formula & symmetry & observed & functional & C$_{V}$,m at 50 K [J/(mol K)] & C$_{V}$,m at 100 K [J/(mol K)] & C$_{V}$,m at 200 K [J/(mol K)] & C$_{V}$,m at 298 K [J/(mol K)] & C$_{V}$,m at 600 K [J/(mol K)] & C$_{V}$,m at 1000 K [J/(mol K)] \\
\hline
LiFeSi$_{2}$O$_{6}$ & P2$_{1}$/c & - & r2SCAN+U & 14 & 54 & 123 & 164 & 218 & 237 \\
BaSrF4 & I41/amd & - & DFT (r2SCAN) & 30.6 & 81.6 & 124.8 & 137.4 & 146.4 & 148.8 \\
NaMnO2 & Pmmn & - & r2SCAN+U & 7.6 & 30.4 & 63.2 & 78.8 & 93.6 & 97.6 \\
AgCuIn$_{2}$Se$_{4}$ & I$\bar{4}$2m & - & r2SCAN+rVV10 & 84.8 & 145.6 & 182.4 & 191.2 & 197.6 & 199.2 \\
CuAu-ordered GaAs$_{0.5}$P$_{0.5}$ & P$\bar{4}$m2 & - & DFT (r2SCAN) & 11.0 & 25.4 & 40.0 & 45.0 & 48.6 & 49.4 \\
Hg$_{2}$CdS$_{3}$ & Cc & - & r2SCAN+rVV10 & 62.4 & 96.6 & 130.2 & 139.8 & 147.0 & 148.8 \\
CrSbSe$_{3}$ (chromium antimony triselenide) & P2$_{1}$/m & - & r2SCAN+rVV10 & 43.0 & 85.5 & 112.0 & 119.0 & 123.0 & 124.0 \\
ThOS & P4/nmm & heat capacity = 67.25 J/(mol K) (PbFCl type, 298.15 K) & DFT (r2SCAN) & 14.1 & 34.5 & 56.7 & 65.1 & 72.3 & 73.8 \\
BaNd$_{2}$ZnS$_{5}$ & I4/mcm & - & DFT (r2SCAN) & 73.8 & 144.0 & 194.4 & 209.7 & 220.5 & 223.2 \\
MgMn$_{2}$WO$_{6}$ & P2$_{1}$/c & - & r2SCAN+U & 32 & 82 & 156 & 194 & 232 & 243 \\
triclinic potassium gadolinium molybdate (KGdMo2O8) & - & - & DFT (r2SCAN) & 52 & 118 & 191 & 228 & 274 & 289 \\
BaCo$_{2}$Sn$_{2}$O$_{7}$ & C2/m & - & r2SCAN+U & 40 & 112 & 200 & 242 & 282 & 293 \\